Simulation summary

At the MACE-MPA-0 (machine-learned potential) level, carbon dioxide (CO2) [No. 225] shows a unit cell volume (Z = 4) of 88.56 Å³.
According to DFT (PBEsol), Hf2Zr2CN3 [No. 123] has a unit cell volume (Z = 1) of 94.52 Å³.
According to DFT (PBEsol), Ba2CeO4 [No. 55] has a unit cell volume of 252.6 Å³ and a number of atoms in the cell of 14.
At the r2SCAN meta-GGA level, CaTi2Al20 [Fd-3m] shows a unit cell volume (Z = 8) of 3113 Å³.
At the r2SCAN meta-GGA level, sodium pentafluorotellurate(IV) (NaTeF5) [No. 62] shows a unit cell volume (Z = 4) of 426.4 Å³.
According to PET-OMAD-S (machine-learned potential), Sn6Se2S3 [No. 5] has a unit cell volume of 539.9 Å³ and a number of atoms in the cell of 22.
According to HSE06 hybrid DFT, Ti2Mo8AlNi [No. 2] has a unit cell volume of 181.0 Å³ and a number of atoms in the cell of 12.
At the r2SCAN meta-GGA level, LaTiBiO6 [No. 149] shows a unit cell volume of 128.9 Å³ and a number of atoms in the cell of 9.
According to r2SCAN meta-GGA, MnAg8Cu2 [C2/m] has a unit cell volume (22 atoms) of 354.8 Å³.
According to DFT (PBEsol), ScHf2Si2 [No. 127] has a unit cell volume of 177.9 Å³ and a number of formula units Z of 2.
At the DFT (PBE) level, RbNaH2O2 [Pm] shows a unit cell volume of 103.9 Å³, a number of atoms in the cell of 6 and a volume per atom of 17.32 Å³.
According to DFT (PBE), LaLuY2N3F3 [No. 6] has a unit cell volume of 157.3 Å³, a number of atoms in the cell of 10 and a volume per atom of 15.73 Å³.
At the r2SCAN meta-GGA level, A15 V3Au [Pm-3n] shows a unit cell volume of 113.7 Å³ and a number of formula units Z of 2.
According to DFT-LDA, K2Ge2CS [P3m1] has a unit cell volume of 116.9 Å³, a number of atoms in the cell of 6 and a volume per atom of 19.48 Å³.
According to mBEEF, Al2Te2Se [I41md] has a unit cell volume of 703.8 Å³ and a number of formula units Z of 4.
According to r2SCAN meta-GGA, rock-salt LaP [Fm-3m] has a unit cell volume (Z = 4) of 224.0 Å³.
At the SevenNet-0 (machine-learned potential) level, CaAu2GaAl [No. 119] shows a unit cell volume (Z = 2) of 210.4 Å³ and a volume per atom of 21.04 Å³.
According to DFT-LDA, Cs2TeS2 [No. 36] has a unit cell volume (Z = 4) of 651.9 Å³.
At the DFT (PBE) level, RuSi2 [Fm-3m] shows a unit cell volume (Z = 4) of 183.3 Å³.
At the PET-OMat-S (machine-learned potential) level, Hf3VO8 [No. 6] (remark: doubtful) shows a unit cell volume (12 atoms) of 237.4 Å³ and a volume per atom of 19.78 Å³.
At the PET-OMAD-S (machine-learned potential) level, KNa2AsO4 [I-42m] shows a unit cell volume (16 atoms) of 243.6 Å³.
According to r2SCAN meta-GGA, Fe2Co3NiGe2 [No. 224] has a unit cell volume of 186.6 Å³ and a number of formula units Z of 2.
According to PET-OMat-S+D3(BJ) (machine-learned potential), ordered Zn0.5Cd0.5Se [No. 160] has a unit cell volume (hexagonal axes) of 614.2 Å³ and a number of atoms in the cell of 24.
At the MACE-MPA-0 (machine-learned potential) level, VPt3 [P63/mmc] shows a unit cell volume (Z = 2) of 119.3 Å³.
According to DFT (PBEsol), RhGa2 [No. 140] has a unit cell volume (Z = 4) of 187.2 Å³.
According to DFT (PBEsol), MnAg2Ga [No. 123] has a unit cell volume of 61.80 Å³ and a number of formula units Z of 1.
According to r²SCAN+SOC, Mg2Rh [C2/c] has a unit cell volume of 196.5 Å³ and a number of atoms in the cell of 12.
At the SevenNet-l3i5 (machine-learned potential) level, ScLu2TaO7 [No. 63] shows a unit cell volume (Z = 4) of 549.2 Å³.
At the r2SCAN meta-GGA level, Ga4SbPBi2 [No. 82] shows a unit cell volume of 444.5 Å³ and a number of formula units Z of 2.
According to GFN1-xTB (tight binding), ordered PbSe0.8Te0.2 [No. 166] has a unit cell volume (hexagonal axes, 30 atoms) of 802.8 Å³.
According to r²SCAN+rVV10, Ta2Pd3Se8 [Pbam] has a unit cell volume of 582.7 Å³ and a number of atoms in the cell of 26.
At the optB88-vdW level, InGaO3 [No. 161] shows a unit cell volume (hexagonal axes) of 346.0 Å³, a number of atoms in the cell of 30 and a volume per atom of 11.53 Å³.